First-principles data

DFT (r2SCAN) gives GdMnFe in Imma, No. 74 a largest atomic moment of 7.67 μB, a magnetisation of 0.45 T, a size of the spin polarisation at Fermi level of 76 % and a lead of parallel spins over the best other order of -206 meV per magnetic atom.

DFT (r2SCAN) gives MgRh2Ge in I4/mmm, No. 139 a density of 9.05 g/cm³, an energy above competing phases of 10 meV/atom, a cohesive energy of 4.75 eV/atom and a states at Fermi level of 0.34 per eV per atom.

hybrid DFT (HSE06) predicts that artroeite (PbAl(OH)2F3) has a theoretical least direct gap of 6.13 eV.

r2SCAN+U predicts that CoMn2OsO6 in P1, No. 1 has a density of 7.01 g/cm³ and an energy above competing phases of 43 meV/atom.

DFT (r2SCAN) predicts that IrSbS in Pca21 has a density of 10.25 g/cm³, an energy above competing phases of -107 meV/atom and a cohesive energy of 4.77 eV/atom. When IrSbS (pyrite type, P213) is measured, the density is 10.45 g/cm³ (298 K, ordered, X-ray density).

DFT (r2SCAN) gives HoZn in Pm-3m a phonon-limited resistivity at 300 K along the best direction in r2SCAN of 45.24 μΩ cm, a ratio of the highest to the lowest resistivity by direction in r2SCAN of 1, a phonon-limited resistivity at 77 K by Ziman's formula of 8.90 μΩ cm, a rise of the phonon-limited resistivity with temperature at 300 K in r2SCAN of 0.347 % per K, a Drude lifetime of the electrons at 300 K in r2SCAN of 5.2 fs and a plasma energy in r2SCAN of 4.54 eV.

RPBE predicts that the SmCo2Si2(001) surface in I4/mmm, No. 139 has an adsorption energy of H by RPBE of -0.15 eV, an adsorption energy of N by RPBE of -1.08 eV and an adsorption energy of H less that of N by RPBE of 0.93 eV.

DFT (PBE) gives KBiF6 in Fm-3m, No. 225 a net magnetic moment of 0.0 μB/atom.